Simulation summary

glassy Sn₀.₆Zn₀.₄O₁.₆ by r2SCAN+rVV10 (remark: a learned potential made the glass) => phonon entropy Sph (T = 300 K) 2.51 k_B per atom, zero-point vibrational energy 65.0 meV atom⁻¹